Task: estimate the r²SCAN+rVV10 result for Cs2TlSbCl6 in Fm-3m.
Answer: formation energy relative to the convex hull 35 meV/atom, E_coh per atom 3.10 eV atom⁻¹, density 3.81 g cm⁻³ and formation enthalpy with spin-orbit coupling -1.623 eV atom⁻¹

Q: What does DFT (r2SCAN) give for Ba2H3I in No. 164?
A: The formation energy relative to the convex hull is 0.0 meV/atom, the E_coh per atom is 3.11 eV atom⁻¹, the density is 4.71 g cm⁻³ and the formation enthalpy with spin-orbit coupling is -1.053 eV atom⁻¹.

Task: estimate the DFT (r2SCAN) result for cesium hexafluoroosmate(IV) in No. 164.
Answer: formation energy relative to the convex hull 0.0 meV/atom, E_coh per atom 4.18 eV atom⁻¹, density 5.60 g cm⁻³ and formation enthalpy with spin-orbit coupling -2.551 eV atom⁻¹

Task: estimate the r²SCAN+U result for Na4MnSbO6 in No. 1.
Answer: formation energy relative to the convex hull 6 meV/atom, density 4.41 g cm⁻³ and formation enthalpy with spin-orbit coupling -1.943 eV atom⁻¹

Q: What does r²SCAN+U give for Ag2Ni(BO3)2 in No. 12?
A: The formation energy relative to the convex hull is 143 meV/atom and the density is 5.55 g cm⁻³.

Q: What does r²SCAN+U+rVV10 give for NaTi2I6 in No. 5?
A: The formation energy relative to the convex hull is 33 meV/atom, the density is 4.58 g cm⁻³ and the formation enthalpy with spin-orbit coupling is -1.033 eV atom⁻¹.

Task: estimate the r²SCAN+rVV10 result for K2GeSe2S in No. 12.
Answer: formation energy relative to the convex hull 1 meV/atom, E_coh per atom 3.44 eV atom⁻¹ and density 3.16 g cm⁻³

Task: estimate the DFT (r2SCAN) result for RaSrGa4O8 in No. 44.
Answer: formation energy relative to the convex hull 0.0 meV/atom, E_coh per atom 5.12 eV atom⁻¹, density 5.73 g cm⁻³ and formation enthalpy with spin-orbit coupling -2.452 eV atom⁻¹